DFT results

MgZnTeSe (R3m); HSE06+D3; net magnetization 0.0 μ_B/atom
Mn2CuAl3 (Cmmm, No. 65); r²SCAN; net magnetization 0.0 μ_B/atom
GdCuOSe (P4/nmm, No. 129); r²SCAN; net magnetization 0.0 μ_B/atom
Li8In3 (R-3m); r²SCAN; net magnetization 0.0 μ_B/atom
Zn3As2O6 (Pbam, No. 55); r²SCAN; net magnetization 0.0 μ_B/atom
BaCdAsH (P4/nmm, No. 129); HSE06+D3; net magnetization 0.0 μ_B/atom
KLuMg6S8 (Fm-3m); r²SCAN; net magnetization 0.0 μ_B/atom
SrHgSn (P63mc, No. 186); r2SCANh; net magnetization 0.0 μ_B/atom